DFT results

TaVSe3 (C2/m) was studied in r2SCAN+rVV10, where its quadrupole coupling size (V) equals 4.97 MHz and its highest NQR line (V) equals 0.972 MHz.